Pd₂Pt₉Zn (P4/mmm, #123) by r2SCAN -> average Bader charge of Pd 0.18 e, average Bader charge of Pt -0.13 e, average Bader charge of Zn 0.82 e
Hf-ended SrHfO₃(101) covered by Rh(111) by r2SCAN+rVV10 (remark: this method failed a lab check: a work of adhesion's change between two substrates) -> work of separation W_sep 1.67 J/m², effective work of adhesion min(W_sep, 2γ_metal) 1.67 J/m², Young's contact angle 112 °